Computed values

When Se₂Y₄Zn (C2/m) is calculated with r²SCAN+rVV10, the spectral width of the hyperbolic regime is 0.00 eV and the ⟨ε_2^inter⟩ (800–2500 nm) is 23.
We ran r2SCAN on Li6Ir2Ge (R-3m) and found that its spectral width of the hyperbolic regime is 0.48 eV and its ⟨ε_2^inter⟩ (800–2500 nm) is 13.
We ran r2SCAN on Ca₂PtZn (P4/mmm) and found that its spectral width of the hyperbolic regime is 0.00 eV and its ⟨ε_2^inter⟩ (800–2500 nm) is 20.
We ran r2SCAN on Ca3Pt4Zn4 (Immm) and found that its spectral width of the hyperbolic regime is 0.00 eV and its ⟨ε_2^inter⟩ (800–2500 nm) is 32.
When AuCMn₂ (R3̄m) is calculated with r2SCAN, the spectral width of the hyperbolic regime is 0.00 eV and the ⟨ε_2^inter⟩ (800–2500 nm) is 60.
When Cu₄Si₂Y (Cmmm) is calculated with r2SCAN, the spectral width of the hyperbolic regime is 0.00 eV and the ⟨ε_2^inter⟩ (800–2500 nm) is 24.
When AgZr₂ (I4/mmm) is calculated with r2SCAN, the spectral width of the hyperbolic regime is 0.00 eV and the ⟨ε_2^inter⟩ (800–2500 nm) is 34.
We ran r2SCAN on Sr2Rh4ZnSn3 (P-4m2) and found that its spectral width of the hyperbolic regime is 0.00 eV and its ⟨ε_2^inter⟩ (800–2500 nm) is 38.
We ran r2SCAN on PSi₂Ti₆ (P6̄2m) and found that its spectral width of the hyperbolic regime is 0.00 eV and its ⟨ε_2^inter⟩ (800–2500 nm) is 43.
We ran r2SCAN on Au₂BaZn₂ (I4/mmm) and found that its spectral width of the hyperbolic regime is 0.00 eV and its ⟨ε_2^inter⟩ (800–2500 nm) is 28.
We ran r2SCAN on Sr2Pt4Si3Sb (P-4m2) and found that its spectral width of the hyperbolic regime is 0.00 eV and its ⟨ε_2^inter⟩ (800–2500 nm) is 31.
We ran r2SCAN on GaLa₂Pd₃Sn₄ (P4̄m2) and found that its spectral width of the hyperbolic regime is 0.00 eV and its ⟨ε_2^inter⟩ (800–2500 nm) is 25.
We ran r2SCAN on Ca₄Zn (P4̄2₁c) and found that its spectral width of the hyperbolic regime is 0.00 eV and its ⟨ε_2^inter⟩ (800–2500 nm) is 35.
When IrRh₄Sc₅ (P4/mmm) is calculated with r2SCAN, the spectral width of the hyperbolic regime is 0.00 eV and the ⟨ε_2^inter⟩ (800–2500 nm) is 47.
We ran r2SCAN on BaGeMg₂Zn (I4mm) and found that its spectral width of the hyperbolic regime is 0.00 eV and its ⟨ε_2^inter⟩ (800–2500 nm) is 15.
We ran r2SCAN on Ge₄LaPd₄Sr₂ (Immm) and found that its spectral width of the hyperbolic regime is 0.00 eV and its ⟨ε_2^inter⟩ (800–2500 nm) is 31.